Simulation summary

## tetragonal Cs2MnF4 in I4/mmm, tetragonal
HSEsol results
unit cell volume: 267.7 Å³
number of atoms in the cell: 14